DFT results

* LaIrAl [Pnma]: r2SCAN energy above hull 0.0 meV/atom, cohesive energy 5.77 eV/atom, states at Fermi level 0.61 per eV per atom, unenhanced Sommerfeld coefficient 4.32 mJ/(mol K²), density 9.43 g/cm³, formation energy with spin-orbit coupling -0.876 eV/atom
* TiPtSi2 [Pmn21, orthorhombic], (010) face, 11.1 Å slab: PBEsol+DMFT electronic heat capacity coefficient γ 9.756 mJ/(mol K²)
* TlGeS2 [Pnma, orthorhombic]: r²SCAN+rVV10 vibrational entropy (50 K) 36.0 J/(mol K), vibrational entropy (100 K) 73.2 J/(mol K), vibrational entropy (200 K) 125.6 J/(mol K), vibrational entropy (298 K) 161.2 J/(mol K), vibrational entropy (600 K) 228.0 J/(mol K), vibrational entropy (1000 K) 278.4 J/(mol K)
* Ba2LaTaO6 [R-3, rhombohedral]: r2SCAN vibrational entropy (50 K) 37 J/(mol K), vibrational entropy (100 K) 101 J/(mol K), vibrational entropy (200 K) 208 J/(mol K), vibrational entropy (298 K) 287 J/(mol K), vibrational entropy (600 K) 446 J/(mol K), vibrational entropy (1000 K) 570 J/(mol K)
* Au2Sn [I4/mmm, tetragonal]: PBEsol entropy at 298.15 K 156.54 J/(mol K)
* Ta3WRu2 [P4/mmm, tetragonal], (101) face, 9.0 Å slab: PBEsol+DMFT electronic heat capacity coefficient γ 12.498 mJ/(mol K²)
* LaYAu2 [P4/mmm, tetragonal]: r2SCAN energy above hull 75 meV/atom, cohesive energy 4.58 eV/atom, states at Fermi level 0.59 per eV per atom, unenhanced Sommerfeld coefficient 5.52 mJ/(mol K²), density 10.35 g/cm³, formation energy with spin-orbit coupling -0.875 eV/atom
* Ru2CoCu [P-6m2, hexagonal], (11-20) face, 3.9 Å slab: PBEsol+DMFT electronic heat capacity coefficient γ 75.16 mJ/(mol K²)
* rutile VO2 [P42/mnm, tetragonal], (101) face, 4.8 Å slab: PBEsol+DMFT electronic heat capacity coefficient γ 12.057 mJ/(mol K²)
* C16H24Mn2N2O10 [P-1, triclinic]: r²SCAN+rVV10 vibrational entropy (50 K) 70 J/(mol K), vibrational entropy (100 K) 200 J/(mol K), vibrational entropy (200 K) 427 J/(mol K), vibrational entropy (298 K) 616 J/(mol K), vibrational entropy (600 K) 1091 J/(mol K), vibrational entropy (1000 K) 1571 J/(mol K)
* Cu2MgO3 [Pmmn, orthorhombic]: r2SCAN vibrational entropy (50 K) 5.4 J/(mol K), vibrational entropy (100 K) 24.6 J/(mol K), vibrational entropy (200 K) 72.6 J/(mol K), vibrational entropy (298 K) 115.8 J/(mol K), vibrational entropy (600 K) 207.6 J/(mol K), vibrational entropy (1000 K) 281.4 J/(mol K)
* NbAgGe2 [P4/nmm, tetragonal]: PBEsol+DMFT electronic heat capacity coefficient γ 3.888 mJ/(mol K²)
* ZrFe2P2 [P-3m1, trigonal]: r2SCAN energy above hull 55 meV/atom, cohesive energy 5.14 eV/atom, states at Fermi level 0.62 per eV per atom, unenhanced Sommerfeld coefficient 7.30 mJ/(mol K²), density 5.95 g/cm³
* YMn2Ge2 [I4/mmm, tetragonal]: r2SCAN energy above hull 0.0 meV/atom, cohesive energy 4.26 eV/atom, states at Fermi level 0.48 per eV per atom, unenhanced Sommerfeld coefficient 5.70 mJ/(mol K²), density 6.31 g/cm³; vs expt.: density 6.63 g/cm³ (ThCr2Si2 type, powder, 293 K, from lattice constants, neutron diffraction)
* Ti2Cu3Si [P63/mmc], (10-10) surface, 4.2 Å film: PBEsol+DMFT electronic heat capacity coefficient γ 49.140 mJ/(mol K²)
* Ti2N2O [Cmc21, orthorhombic]: PET-OMAD-S (machine-learned potential) lowest optical phonon at the zone centre (negative if imaginary) 125.0 cm⁻¹, mean linear thermal expansion coefficient at 300 K -4.587 10⁻⁶/K, mean Grüneisen parameter at 300 K -0.707, heat capacity at constant pressure at 300 K 89.40 J/(mol K), entropy at 298.15 K 89.95 J/(mol K)